Compound; Symmetry; Functional; Result
Rh₃ZnGa₂; P4/mmm; r²SCAN; "unit cell volume (Z = 1) 80.44 Å³; volume per atom 13.41 Å³"
ScGaN2; Pna21; HSE; "cell volume 203.8 Å³; number of atoms in the cell 16"
TiVSn2S8; P-3m1; rVV10; "unit cell volume 255.6 Å³; number of atoms in the cell 12; volume per atom 21.30 Å³"
bcc Ba; -; GGA-PBEsol; "unit cell volume 116.9 Å³; number of atoms in the cell 2; volume per atom 58.43 Å³"